PdPtSe$_2$ (space group P2$_1$/c) (start: r²SCAN) was studied in G₀W₀@r2SCAN, where its least direct gap by G0W0 from r2SCAN equals 0.92 eV and its excess of the least direct gap over the band gap by G0W0 from r2SCAN equals 0.10 eV.